Simulation summary

Calculations on rhombohedral NiPtAu$_2$ [R3m] with r²SCAN yield a states at Fermi level with spin-orbit coupling of 0.47 per eV per atom. Calculations on tetragonal YPd$_5$Sn [P4/mmm] with r²SCAN yield a states at Fermi level with spin-orbit coupling of 0.18 per eV per atom. With r2SCAN+rVV10, we obtain for SrAg2Sb2 [P4/nmm] a states at Fermi level with spin-orbit coupling of 0.26 per eV per atom. Calculations on YCoIrSi2 [I-4m2] with r²SCAN yield a states at Fermi level with spin-orbit coupling of 0.37 per eV per atom and a cohesive energy with spin-orbit coupling of 5.84 eV/atom. With r²SCAN, we obtain for tetragonal BaPt$_2$ZnSn [I$\bar{4}$m2] a states at Fermi level with spin-orbit coupling of 0.50 per eV per atom. Calculations on ScPd2Au8 [C2/m] with r²SCAN yield a states at Fermi level with spin-orbit coupling of 0.39 per eV per atom. Calculations on hexagonal Y$_3$Mg$_3$Ir$_2$Pd [P$\bar{6}$2m] with r²SCAN yield a states at Fermi level with spin-orbit coupling of 0.56 per eV per atom. Calculations on La3Pt2Sn4 [C2/m] with r²SCAN yield a states at Fermi level with spin-orbit coupling of 0.44 per eV per atom.